Mg4Se3Te in R3m, no. 160; PET-OMat-S (machine-learned potential); lowest zone-centre optic mode frequency (negative when imaginary): 32.46 cm^-1
Sr3NdF9 in P4mm, no. 99; r²SCAN; enthalpy of formation: -4.25 eV per atom
LuFeH5 in Cmcm, no. 63; r²SCAN; density-of-states mass of conduction electrons: 5.1 m_e; N_c at 300 K: 2.9e+20 cm^-3; E_CB2 − E_CB1: 0.16 eV; hole mass: 8.6 m_e; valence-band density-of-states effective mass: 19 m_e; effective density of states in the valence band at 300 K: 2.1e+21 cm^-3
Li2Mg3H8 in Cmce; r²SCAN; cell volume per atom: 10.6 Å³/atom
ZnGe(SO4)3 in R3c, no. 161; r²SCAN shifted to the HSE06 gap; photon energy at which the direct absorption coefficient reaches 1 μm⁻¹: 5.59 eV; computed absorption onset relative to the band gap: 0.65 eV; photon energy at which the direct absorption coefficient reaches 10 μm⁻¹: 7.15 eV; absorption coefficient at 589 nm from direct transitions: 0.00 per μm; ideal solar cell efficiency η (thickness L = 0.5 μm, direct absorption): 0.0 %
KSrAsO4·8H2O in I41md, no. 109; r²SCAN; Fröhlich polaron constant α of conduction electrons: 3.18; polaronic binding energy of a conduction electron: 171 meV; electron polaron effective mass: 1.1 m_e; hole polaron coupling constant (Froehlich alpha): 13.7; mean energy of the longitudinal polar phonons: 52 meV
I-42d ZnSnP2(100) on C2/c Ba2ZnO3(001); r²SCAN+rVV10; work of separation: 0.913 J/m²; closest atomic contact across the interface: 1.62 angstrom; interfacial dipole shift: 1.80 eV
Eu2SnS4 in Pbam; r²SCAN; nearest-neighbour bond length d(Sn–S): 2.54 angstrom; nearest-neighbour bond length d(Eu–S): 2.89 angstrom
413 MAX phase AlTi4N3(0001) grown on cubic AuZn(110), fit 3; r²SCAN+rVV10; work of separation: 4.07 J/m²; closest atomic contact across the interface: 2.62 angstrom; Φ(film) − Φ(substrate): -0.0175 eV
SbTe3 in P4/mmm; r²SCAN+rVV10; incompressibility: 58 GPa
KAgSO4 in P31c, no. 159; HSE06; computed minimum vertical gap between the valence and conduction bands: 4.91 eV; computed band gap with SOC: 4.37 eV
ScZr12In3 in P4/mmm, no. 123; r²SCAN; Zr–Zr nearest-neighbor distance: 3.14 angstrom; nearest-neighbour bond length d(Zr–In): 3.16 angstrom; nearest-neighbour bond length d(Sc–Zr): 3.17 angstrom